Task: estimate the r2SCAN+U result for CrScZnO4 (Imma).
Answer: O 2p orbital occupancy per atom 5.1 and band center ε_2p − E_VBM of occupied O states -3.19 eV